Ga₂Al₃N₂As₃ in Cm by MACE-MPA-0+D3(BJ) (machine-learned potential) (remark: doubtful: it relaxed to a cell whose proportions differ from the given one's by over 8%) => unit cell volume 336.4 Å³, number of atoms in the cell 20, volume per atom 16.82 Å³
ordered In₀.₅Ga₀.₅Se₀.₂₅Te₀.₇₅ in Fmm2 by MACE-MPA-0 (machine-learned potential) => unit cell volume 976.4 Å³, number of atoms in the cell 32, volume per atom 30.51 Å³
Si₅O₄N₄ in Pca2₁ by r2SCAN => unit cell volume 622.4 Å³, number of formula units Z 4, volume per atom 11.97 Å³
Cd₃PbSe₄ in Amm2 by PBEsol => unit cell volume 490.5 Å³, number of atoms in the cell 16
Lu₃GeSe₂ in Immm by r2SCAN-L => unit cell volume (Z = 2) 274.7 Å³
LaYCN₂O₂ in P3m1 by HSE06 => unit cell volume 106.5 Å³, number of atoms in the cell 7, volume per atom 15.22 Å³
SrCaSn2O6 in P4/mmm by rigid-ion Morse (force field) => unit cell volume (10 atoms) 132.0 Å³
InSbO4 in Cmmm by PBEsol => unit cell volume (Z = 2) 149.0 Å³
Tl₂U₃NpO₁₂ in R-3m by r2SCAN+U => unit cell volume (hexagonal axes) 1086 Å³, number of atoms in the cell 54
PbSnO3 in R3c by PBEsol => unit cell volume (hexagonal axes, 30 atoms) 406.8 Å³
TaVSe₅ in C2/m by PBE => unit cell volume (Z = 4) 785.0 Å³
CoP₃ in Im-3 by PBE+U => unit cell volume 461.8 Å³, number of atoms in the cell 32
Ti6Cu4In3Pb3 in Amm2 by PET-OMat-S (machine-learned potential) => unit cell volume (Z = 2) 587.6 Å³
Al4Ge3 in I-4m2 by r2SCAN => unit cell volume (Z = 2) 305.2 Å³
CsSnF₃ in Cmcm by rev-vdW-DF2 => unit cell volume (20 atoms) 475.8 Å³, volume per atom 23.79 Å³
Cu₂Ga₂TeS₃ in C2 by r2SCAN => unit cell volume 328.8 Å³, number of formula units Z 2
GdCo₄C in P6/mmm by PBE+U => unit cell volume 146.5 Å³, number of atoms in the cell 12
Pt₂NiAl in I4/mmm by r2SCAN => unit cell volume (Z = 2) 109.1 Å³, volume per atom 13.64 Å³
ZnSiPAs in I2₁2₁2₁ by r2SCAN => unit cell volume (Z = 4) 322.2 Å³
Y₃O₃(OH)Se in R-3m by optB86b-vdW => unit cell volume (hexagonal axes, Z = 6) 792.7 Å³
KCdSbI₅Br in P1 by optB88-vdW => unit cell volume (9 atoms) 375.8 Å³, volume per atom 41.75 Å³
Lu₂BiO₄I in Cmcm by PBE => unit cell volume (32 atoms) 543.7 Å³, volume per atom 16.99 Å³
Ir₅Ni₃ in I-4m2 by CHGNet 0.3.0 (machine-learned potential) => unit cell volume (16 atoms) 210.9 Å³, volume per atom 13.18 Å³
CrSn₃(PO₄)₆ in R3 by r2SCAN => unit cell volume (hexagonal axes, 102 atoms) 1360 Å³